Simulation summary

## trigonal GaPO₄(0001) with a cubic CdTe(111)B overlayer
r2SCAN+rVV10 results
minimum atom–atom distance between film and substrate: 2.19 Å